Within r2SCAN meta-GGA, tetragonal RhCaBN(001) surface (#129) (outermost layer CaN, subsurface B) is found to have an electron work function of 2.84 eV.
Within r2SCAN+rVV10, tetragonal BiRu4Zr2Sc (#139) is found to have a B0 of 191 GPa.
Within SG4, tetragonal Ta3Ti3C4N2 (#99) is found to have a cell volume per atom of 10.3 Å3/atom.
orthorhombic OsPaCsO6 (#74) was studied in r2SCAN meta-GGA, where its Vzz at the Cs nucleus equals -0.88 ×10²¹ V/m², its asymmetry parameter of the electric field gradient at Cs equals 0.63, its magnitude of e²qQ/h at the Cs site equals 0.073 MHz and its frequency of the uppermost Cs NQR line equals 0.015 MHz.